Crystal & Space group & Theory & Result \\
\hline
orthorhombic Sc$_{4}$In$_{2}$AsTe & Cmmm & r²SCAN & unit cell volume (Z = 2) 388.9 Å³; volume per atom 24.30 Å³ \\
ReCoSi & P-62m & MACE-MPA-0 (machine-learned potential) & unit cell volume 108.5 Å³; number of formula units Z 3; volume per atom 12.06 Å³ \\